Crystal	Symmetry	Theory	Remark	Result
Hg2Mg2Se3Te	R3m	GGA-PBEsol	-	volume of the unit cell (hexagonal axes) 694.1 Å³; number of formula units Z 3
NaAs3O4Br2	Amm2	GGA-PBEsol	-	unit cell volume (Z = 2) 311.5 Å³
Hf2BF2	P-3m1	r2SCAN+rVV10	-	cell volume V 65.00 Å³; number of formula units Z 1
Ga2CoTi6	P-62m	HSE	-	conventional cell volume (9 atoms) 141.3 Å³
Y4Ba3O9	R3	vdW-DF-C09	doubtful	cell volume V (hexagonal axes) 805.2 Å³; number of formula units Z 3
PrNaO2	I41/amd	GGA-PBEsol	-	unit cell volume 237.4 Å³; number of atoms in the cell 16
InAu3	Pmmn	HSE	-	volume of the conventional unit cell 147.3 Å³; number of formula units Z 2; volume per atom 18.41 Å³
ordered CdSe0.5Te0.5	R3m	HSE	-	volume of the unit cell (hexagonal axes, 24 atoms) 769.8 Å³; volume per atom 32.07 Å³
Al4Co3Ru	Im-3m	r²SCAN	-	cell volume (Z = 2) 189.4 Å³
TiSiC2	P-4m2	GGA-PBEsol	-	conventional cell volume (8 atoms) 92.71 Å³
W8Nb	I4/mmm	GFN1-xTB (tight binding)	-	unit cell volume 301.6 Å³; number of atoms in the cell 18; volume per atom 16.76 Å³
Gd2Ba3P4S16	Pbcn	RPBE	-	volume of the unit cell (100 atoms) 2804 Å³; volume per atom 28.04 Å³
Co2NiGa2	I4/mmm	r2SCAN+rVV10	-	conventional cell volume 117.1 Å³; number of formula units Z 2
Hg3SeTe2	C222	r²SCAN	-	cell volume (Z = 2) 360.1 Å³
Mo4Lu2O15	P21/c	HSE	-	cell volume 662.3 Å³; number of atoms in the cell 42; volume per atom 15.77 Å³
Os2TiGe	Fm-3m	r²SCAN	-	unit-cell volume 225.3 Å³; number of atoms in the cell 16; volume per atom 14.08 Å³
ZnSb2S	R3m	HSE06+D3(BJ)	-	volume of the unit cell (hexagonal axes) 312.0 Å³; number of atoms in the cell 12; volume per atom 26.00 Å³
MoTiN2	R-3m	PET-OMAD-S (machine-learned potential)	-	unit cell volume (hexagonal axes, Z = 3) 114.7 Å³; volume per atom 9.558 Å³
Bi3Mg2Ba3	P-4m2	GGA-PBE	-	volume of the unit cell 321.0 Å³; number of formula units Z 1
LaYSiSe	R3m	GGA-PBEsol	-	unit cell volume (hexagonal axes, 12 atoms) 312.3 Å³
famatinite-type Cu3AsSe4	-	r²SCAN	-	conventional cell volume (Z = 2) 342.6 Å³
chalcopyrite AlAgSe2	-	revTPSS	-	volume of the unit cell (16 atoms) 393.2 Å³
Sn3Ga2Ba	P6/mmm	SevenNet-0 (machine-learned potential)	-	cell volume V 173.8 Å³; number of formula units Z 1; volume per atom 28.97 Å³
W2HfO8	C2/m	r²SCAN	-	cell volume V (Z = 2) 345.4 Å³
GaNiLa	C2/m	r²SCAN	-	unit cell volume 247.0 Å³; number of formula units Z 4; volume per atom 20.58 Å³
Al2CuCo4Nb5Ge3	I-4m2	r²SCAN	-	unit cell volume 466.2 Å³; number of atoms in the cell 30
ZnBeS2	P3m1	optB88-vdW	-	volume of the unit cell 69.52 Å³; number of formula units Z 1
VAlO4	Cmcm	LDA+U	-	conventional cell volume 250.9 Å³; number of formula units Z 4
ZnTa3N	Cmcm	r²SCAN	-	volume of the unit cell 283.0 Å³; number of atoms in the cell 20
PbTiCu4S4Se2	Cm	GGA-PBEsol	-	conventional cell volume (24 atoms) 483.0 Å³
pyrite PdN2	Pa-3	MACE-MPA-0 (machine-learned potential)	-	cell volume V (Z = 4) 129.3 Å³
coloradoite (HgTe)	-	GGA-PBEsol	-	cell volume V (8 atoms) 276.0 Å³